{"formula": "Mn2FeTaO6", "sg": "R3", "case": "temperature: 300", "xc": "r²SCAN", "share of the heat-carrying phonons' scattering that is by four-phonon collisions at 300 K by the Boltzmann equation in r2SCAN [%]": 6.5, "free path beyond which half of the heat is carried at 300 K by the Boltzmann equation in r2SCAN [nm]": 54.0}